First-principles data

| formula | space group | theory | result |
|---|---|---|---|
| HfTe | P-6m2 | r²SCAN | conventional cell volume 47.04 Å³; number of atoms in the cell 2 |
| BiInSe₃ | #160 | PET-MAD-S 1.6+D3(BJ) (machine-learned potential) | conventional cell volume (hexagonal axes, 15 atoms) 401.0 Å³ |
| Y₂Pt₃Al | #71 | r²SCAN | conventional cell volume 234.2 Å³; number of formula units Z 2 |
| ThMg₁₅ | #187 | r²SCAN | conventional cell volume 382.1 Å³; number of formula units Z 1; volume per atom 23.88 Å³ |
| BaLa₄Sb₄Se | #139 | r²SCAN | conventional cell volume 712.4 Å³; number of formula units Z 2; volume per atom 35.62 Å³ |
| KAuSe₂ | #71 | r²SCAN | conventional cell volume (Z = 2) 223.9 Å³ |
| V₂RuRh₃ | #10 | r²SCAN | conventional cell volume 80.82 Å³; number of formula units Z 1 |
| CaZn₂Ge₂ | #12 | r²SCAN | conventional cell volume 191.2 Å³; number of atoms in the cell 10; volume per atom 19.12 Å³ |